1. HfNb3CN3 (space group Pm-3m): HSE03 VRH Poisson's ratio 0.273, isotropic aggregate VP 7.527 km s⁻¹, polycrystalline shear wave velocity 4.204 km s⁻¹, elastic Debye temperature θD 628.1 K
2. C6H4Ag2N8 (space group Pna2_1): r2SCAN+rVV10 effective mass of holes in the a direction 4.1 m₀, hole eff. mass (b direction) 7.3 m₀
3. ordered Sr0.8Ca0.2Se (space group I4/mmm): hybrid DFT (HSE06) computed smallest direct band-gap energy Eg,dir 3.09 eV, computed fundamental gap including spin–orbit effects 2.88 eV, computed min. direct gap (incl. SOC) 2.95 eV
4. Sr2RhIr3Sn4 (space group P-4m2): DFT (r2SCAN) total DOS at the Fermi energy calculated with SOC 0.47 per eV per atom
5. Ba2Ca(BO3)2 (space group C2/m): DFT (r2SCAN) rate of change of the top mode's frequency with pressure 5.7 cm-1/GPa, Grüneisen parameter of the highest-frequency mode 0.37, smallest Gruneisen parameter of phonon modes at 50 cm-1 and above -0.15, elastic bulk modulus 79 GPa
6. CdSiAsP (space group I2_12_12_1), conduction electrons: r2SCAN with spin–orbit coupling Seebeck coefficient at 300 K and a carrier concentration of 1e+18 cm⁻³ -380 μV K⁻¹, Seebeck coefficient at 300 K and a carrier concentration of 1e+19 cm⁻³ -206 μV K⁻¹, Seebeck coefficient at 300 K and a carrier concentration of 1e+20 cm⁻³ -93 μV K⁻¹, Seebeck coefficient at 300 K and a carrier concentration of 1e+21 cm⁻³ -41 μV K⁻¹
7. Ge5Si (space group I-4m2), under biaxial strain of +1.6% in the (001) plane: rSCAN volume per atom 22.8 Å^3/atom
8. Y6ZnGe2S14 (space group P3): DFT (r2SCAN) (remark: without LO-TO splitting) maximum zone-center phonon frequency (no LO-TO splitting) 422 1/cm